Compound	Symmetry	Theory	Result
Ba4PtGa3	Pmm2	r2SCAN meta-GGA	5p-projected electron count per Ba site in the occupied bands 6.0; centroid of the occupied Ba 5p PDOS (EF = 0) -14.20 eV; 5d-projected electron count per Pt site in the occupied bands 9.3; centroid of the occupied Pt 5d PDOS (EF = 0) -3.02 eV; 4s-projected electron count per Ga site in the occupied bands 1.4; centroid of the occupied Ga 4s PDOS (EF = 0) -6.07 eV
Pr3Ni2Ga2	Pbcm	r2SCAN meta-GGA	5d-projected electron count per Pr site in the occupied bands 2.3; centroid of the occupied Pr 5d PDOS (EF = 0) -1.88 eV; 3d-projected electron count per Ni site in the occupied bands 8.9; centroid of the occupied Ni 3d PDOS (EF = 0) -1.83 eV; 4s-projected electron count per Ga site in the occupied bands 1.2; centroid of the occupied Ga 4s PDOS (EF = 0) -6.47 eV
LaZn2Ge2	P4/nmm	r2SCAN meta-GGA	5d-projected electron count per La site in the occupied bands 2.2; centroid of the occupied La 5d PDOS (EF = 0) -3.44 eV; 4f-projected electron count per La site in the occupied bands 0.2; centroid of the occupied La 4f PDOS (EF = 0) -1.75 eV; 3d-projected electron count per Zn site in the occupied bands 9.9; centroid of the occupied Zn 3d PDOS (EF = 0) -8.21 eV
Pt2SbAs	P3m1	r2SCAN meta-GGA	4s-projected electron count per As site in the occupied bands 1.7; centroid of the occupied As 4s PDOS (EF = 0) -11.45 eV; 4p-projected electron count per As site in the occupied bands 3.4; centroid of the occupied As 4p PDOS (EF = 0) -4.00 eV
K4BaGe3O9	C2	r2SCAN meta-GGA	4p-projected electron count per Ge site in the occupied bands 1.0; centre of gravity of the occupied Ge 4p states with respect to the top of the valence band -3.35 eV; 2p-projected electron count per O site in the occupied bands 5.1; centre of gravity of the occupied O 2p states with respect to the top of the valence band -1.54 eV
Ti5Ta5Si6	Amm2	r2SCAN meta-GGA	3d-projected electron count per Ti site in the occupied bands 3.0; centroid of the occupied Ti 3d PDOS (EF = 0) -1.85 eV; 5d-projected electron count per Ta site in the occupied bands 4.1; centroid of the occupied Ta 5d PDOS (EF = 0) -2.42 eV; 3p-projected electron count per Si site in the occupied bands 3.0; centroid of the occupied Si 3p PDOS (EF = 0) -3.54 eV
Ti3Ni	Pm-3n	r2SCAN meta-GGA	3d-projected electron count per Ti site in the occupied bands 3.0; centroid of the occupied Ti 3d PDOS (EF = 0) -1.31 eV; 3d-projected electron count per Ni site in the occupied bands 8.8; centroid of the occupied Ni 3d PDOS (EF = 0) -2.19 eV
Pd2O3	C2/m	r2SCAN meta-GGA	4d-projected electron count per Pd site in the occupied bands 8.2; centroid of the occupied Pd 4d PDOS (EF = 0) -3.41 eV; 2p-projected electron count per O site in the occupied bands 4.8; centroid of the occupied O 2p PDOS (EF = 0) -4.43 eV
CsZnAuS2	Cmme	r2SCAN+rVV10	5p-projected electron count per Cs site in the occupied bands 6.0; centre of gravity of the occupied Cs 5p states with respect to the top of the valence band -8.79 eV; 3d-projected electron count per Zn site in the occupied bands 10; centre of gravity of the occupied Zn 3d states with respect to the top of the valence band -6.72 eV; 5d-projected electron count per Au site in the occupied bands 9.6; centre of gravity of the occupied Au 5d states with respect to the top of the valence band -3.49 eV
LaZr9O20	P1	r2SCAN meta-GGA	2p-projected electron count per O site in the occupied bands 4.9; centre of gravity of the occupied O 2p states with respect to the top of the valence band -2.19 eV
UAu2Al	Pnma	r2SCAN meta-GGA	3p-projected electron count per Al site in the occupied bands 2.4; centroid of the occupied Al 3p PDOS (EF = 0) -3.27 eV
Ca2Au3Ga	Cm	r2SCAN meta-GGA	5d-projected electron count per Au site in the occupied bands 9.8; centroid of the occupied Au 5d PDOS (EF = 0) -4.72 eV; 4s-projected electron count per Ga site in the occupied bands 1.6; centroid of the occupied Ga 4s PDOS (EF = 0) -6.42 eV; 4p-projected electron count per Ga site in the occupied bands 2.9; centroid of the occupied Ga 4p PDOS (EF = 0) -2.72 eV
Li3Eu2NbN4	C2/c	r2SCAN meta-GGA	5d-projected electron count per Eu site in the occupied bands 1.1; centre of gravity of the occupied Eu 5d states with respect to the top of the valence band -3.79 eV; 4f-projected electron count per Eu site in the occupied bands 6.9; centre of gravity of the occupied Eu 4f states with respect to the top of the valence band -0.25 eV; 4d-projected electron count per Nb site in the occupied bands 3.1; centre of gravity of the occupied Nb 4d states with respect to the top of the valence band -4.76 eV
BiFe(BO3)2	R-3	r2SCAN+U	2p-projected electron count per B site in the occupied bands 1.0; centre of gravity of the occupied B 2p states with respect to the top of the valence band -5.07 eV; 2p-projected electron count per O site in the occupied bands 5.0; centre of gravity of the occupied O 2p states with respect to the top of the valence band -3.53 eV
LiTl2AgSe4	I-4	r2SCAN+rVV10	6s-projected electron count per Tl site in the occupied bands 1.2; centre of gravity of the occupied Tl 6s states with respect to the top of the valence band -6.39 eV; 6p-projected electron count per Tl site in the occupied bands 1.5; 4d-projected electron count per Ag site in the occupied bands 9.8; centre of gravity of the occupied Ag 4d states with respect to the top of the valence band -3.08 eV; 4p-projected electron count per Se site in the occupied bands 4.6
RuZn3	Pm-3m	r2SCAN meta-GGA	4d-projected electron count per Ru site in the occupied bands 8.1; centroid of the occupied Ru 4d PDOS (EF = 0) -2.10 eV; 3d-projected electron count per Zn site in the occupied bands 10; centroid of the occupied Zn 3d PDOS (EF = 0) -7.72 eV
ZrTiGa	P6_3/mmc	r2SCAN meta-GGA	4d-projected electron count per Zr site in the occupied bands 3.2; centroid of the occupied Zr 4d PDOS (EF = 0) -1.54 eV; 3d-projected electron count per Ti site in the occupied bands 2.8; centroid of the occupied Ti 3d PDOS (EF = 0) -1.20 eV; 4s-projected electron count per Ga site in the occupied bands 1.2; centroid of the occupied Ga 4s PDOS (EF = 0) -6.67 eV
Mn4CoNi3Ge4	Pm	r2SCAN meta-GGA	4s-projected electron count per Ge site in the occupied bands 1.5; centroid of the occupied Ge 4s PDOS (EF = 0) -9.83 eV; 4p-projected electron count per Ge site in the occupied bands 3.4; centroid of the occupied Ge 4p PDOS (EF = 0) -4.15 eV
La5Co2Al3	Cmcm	r2SCAN meta-GGA	3p-projected electron count per Al site in the occupied bands 2.1; centroid of the occupied Al 3p PDOS (EF = 0) -1.69 eV
Rb2KHgF5	Immm	r2SCAN meta-GGA	4p-projected electron count per Rb site in the occupied bands 6.0; centre of gravity of the occupied Rb 4p states with respect to the top of the valence band -8.79 eV; 3p-projected electron count per K site in the occupied bands 6.0; centre of gravity of the occupied K 3p states with respect to the top of the valence band -12.36 eV; 5d-projected electron count per Hg site in the occupied bands 9.9; centre of gravity of the occupied Hg 5d states with respect to the top of the valence band -4.19 eV
La3Zn9Al2	Immm	r2SCAN meta-GGA	3p-projected electron count per Al site in the occupied bands 2.9; centroid of the occupied Al 3p PDOS (EF = 0) -3.08 eV
Ca2Ti7O16	R-3	r2SCAN meta-GGA	3d-projected electron count per Ti site in the occupied bands 1.9; centre of gravity of the occupied Ti 3d states with respect to the top of the valence band -3.24 eV; 2p-projected electron count per O site in the occupied bands 4.9; centre of gravity of the occupied O 2p states with respect to the top of the valence band -2.46 eV
La6Rh3Au	P2_1/m	r2SCAN meta-GGA	5d-projected electron count per La site in the occupied bands 2.1; centroid of the occupied La 5d PDOS (EF = 0) -1.93 eV; 4f-projected electron count per La site in the occupied bands 0.2; centroid of the occupied La 4f PDOS (EF = 0) -2.17 eV; 4d-projected electron count per Rh site in the occupied bands 8.3; centroid of the occupied Rh 4d PDOS (EF = 0) -2.74 eV
Cs4Ag2BiSb	Amm2	r2SCAN+rVV10	5p-projected electron count per Cs site in the occupied bands 6.0; centre of gravity of the occupied Cs 5p states with respect to the top of the valence band -9.64 eV; 4d-projected electron count per Ag site in the occupied bands 9.9; centre of gravity of the occupied Ag 4d states with respect to the top of the valence band -3.91 eV; 6s-projected electron count per Bi site in the occupied bands 1.8; centre of gravity of the occupied Bi 6s states with respect to the top of the valence band -9.70 eV